Computed values

antifluorite Rb2Te (Fm-3m), holes by HSE06 + SOC (remark: The holes are so heavy that they may hop rather than move in bands, which the calculation assumes) → largest ratio of power factor to scattering time at 300 K 9.2 ×10¹⁰ W/(m K² s), largest ratio of power factor to scattering time at 600 K 7.3 ×10¹⁰ W/(m K² s), largest ratio of power factor to scattering time at 900 K 5.8 ×10¹⁰ W/(m K² s)
NbSbO$_{5}$ (P2$_{1}$/c) by Boltzmann equation in the hybrid HSE06 → fractional contribution of the wave-like channel to κ$_{ph}$ at T = 300 K (BTE, HSE06 force constants) 4.00 %, ratio of largest to smallest principal lattice thermal conductivity at 300 K from the phonon Boltzmann equation at the HSE06 level 1.95, lowest principal lattice thermal conductivity (LTC) at 300 K from an HSE06 phonon BTE calculation 8.60 W/(m K), average fractional linewidth Γ/ω at T = 300 K from the HSE06 phonon BTE 1.10 %, directionally averaged HSE06 κ$_{L}$ at 300 K 13.1 W/(m K)
GaSr$_{3}$Na$_{3}$As$_{4}$ (P6$_{3}$mc) by r2SCAN+rVV10 and r2SCAN → electron polaron coupling constant α 0.716, binding energy of the electron polaron 17 meV, electron polaron effective mass 0.22 mₑ, Fröhlich polaron coupling constant for holes 1.12, binding energy E$_{pol}$ of a hole polaron 26 meV, effective mass of the hole polaron 0.47 mₑ
ThTi2O6 (C2/m) by r2SCAN+rVV10 → bulk modulus 164 GPa
SnGa$_{2}$Ag$_{8}$ (Imm2) by r²SCAN → ε″ (interband, 3 eV) 8.2, ε″ (interband, 5 eV) 4.0
Sn$_{2}$AgLa$_{2}$ (P4/mbm) by r²SCAN → CIE L* 74, CIELAB a* (+ red, − green) 1, b* value 2, chroma (C*$_{ab}$) 3
TcRb$_{2}$I$_{4}$Cl$_{2}$ (C2/m) by r2SCAN+rVV10 → energy separation to the next valence band of the same spin 0.25 eV
In$_{2}$RhNi$_{2}$Sc$_{5}$ (P4/mbm) by r²SCAN → principal component of the electric field gradient at the indium site -5.12 ×10²¹ V/m², quadrupole asymmetry parameter for indium 0.51, magnitude of C$_{Q}$(In) 95.7 MHz, max. NQR freq. (In) 15.6 MHz